Calculated properties

amorphous Co73Ge13Zr9B5 by r2SCAN (remark: a learned potential made the glass) -> phonon entropy Sph (T = 300 K) 3.64 k_B per atom, E_ZPE 37.3 meV atom⁻¹
amorphous Si52Al35B13 oxide by r2SCAN+rVV10 (remark: a learned potential made the glass) -> phonon entropy Sph (T = 300 K) 1.67 k_B per atom, E_ZPE 103 meV atom⁻¹
melt-quenched amorphous Te47Se34Ge19 by r2SCAN+rVV10 (remark: a learned potential made the glass) -> phonon entropy Sph (T = 300 K) 5.50 k_B per atom, E_ZPE 22.5 meV atom⁻¹
melt-quenched amorphous S39As33Se28 by r2SCAN+rVV10 (remark: a learned potential made the glass) -> phonon entropy Sph (T = 300 K) 4.50 k_B per atom, E_ZPE 33.1 meV atom⁻¹
melt-quenched amorphous ZnO-SnO2 (45 mol% SnO2, balance ZnO) by r2SCAN+rVV10 (remark: a learned potential made the glass) -> phonon entropy Sph (T = 300 K) 2.60 k_B per atom, E_ZPE 63.2 meV atom⁻¹
melt-quenched amorphous Si0.53Al0.47O0.71N0.71 by r2SCAN+rVV10 (remark: a learned potential made the glass) -> phonon entropy Sph (T = 300 K) 1.43 k_B per atom, E_ZPE 102 meV atom⁻¹
amorphous Al2TiO5 by r2SCAN+rVV10 (remark: a learned potential made the glass) -> phonon entropy Sph (T = 300 K) 1.72 k_B per atom, E_ZPE 85.5 meV atom⁻¹
melt-quenched amorphous TiO2-ZrO2-TeO2 (molar ratio 35:6:59) by r2SCAN+rVV10 (remark: a learned potential made the glass) -> phonon entropy Sph (T = 300 K) 2.56 k_B per atom, E_ZPE 66.7 meV atom⁻¹